First-principles data

According to DFT-r2SCAN, tetragonal MnCoGa₂ in P4/mmm (remark: metallic, and in good metals electrons carry most of the heat) has an electronic thermal conductivity at 300 K from the Wiedemann–Franz law (PBEsol) of 80 W m-1 K-1, a Pugh ratio (K/G) of 1.67, a vl of 5.37 km s⁻¹, a sound velocity vT (shear mode) of 3.10 km s⁻¹, a Debye velocity of 3.44 km s⁻¹, a Debye temperature TD of 435 K and a minimum lattice contribution to the thermal conductivity of 1.2 W m-1 K-1.